Calculations on CoH₇Mg₂ in Fm-3m with r²SCAN yield a magnetic moment per formula unit of 0.00 μB.
With r²SCAN, we obtain for Sc3AsS in Pnma (remark: the magnetic order is undecided) a magnetic moment per formula unit of 0.43 μB.
With AM05, we obtain for CMnN₂ in R-3m a magnetic moment per formula unit of 0.00 μB.
With r²SCAN, we obtain for As₄BeGe₂Zn in I-42m a magnetic moment per formula unit of 0.00 μB.
Calculations on AgMn in R-3m with LDA (VWN) (remark: not the ground state) yield a magnetic moment per formula unit of 3.68 μB.
With r²SCAN+rVV10, we obtain for GeNa₂O₆U in P4₂/m a magnetic moment per formula unit of 0.00 μB.
Calculations on Cr₂Hf in Fd-3m with r²SCAN yield a magnetic moment per formula unit of 0.00 μB.
With r²SCAN, we obtain for Ag₅HgTi in P4/mmm a magnetic moment per formula unit of 0.00 μB.
With r²SCANh, we obtain for Ruddlesden-Popper Ba₂S₄Zr a magnetic moment per formula unit of 0.00 μB.
With r²SCAN, we obtain for AuHfIn in F-43m a magnetic moment per formula unit of 0.00 μB.
Calculations on Ca₂Rh₃Si₅ in C2/c with r²SCAN yield a magnetic moment per formula unit of 0.00 μB.
Calculations on Cs₂N₂SZn₃ in C2/c with r²SCAN yield a magnetic moment per formula unit of 0.00 μB.